Simulation summary

At the DFT-PBEsol level, SrZnGa2O5 in C2, no. 5 shows a lowest zone-center optical phonon frequency (negative if imaginary) of 47.49 cm^-1, an ε∞ (isotropic average) of 4.266 and a direction-averaged n(0) of 2.065.

According to DFT-r2SCAN, ScZrCr4 in I-4m2, no. 119 (remark: The state that began with all its spins parallel has lost its moments, and lies 178 meV per spin above this order in r2SCAN, which is far less than parallel spins do in the model. So its spins don't follow the model, and none of these values can be relied on) has a TMF of 1660 K, a paramagnetic Curie temperature θp of -3040 K, a total magnon bandwidth W_mag of 513 meV and a lowest magnon velocity of 83 km s⁻¹.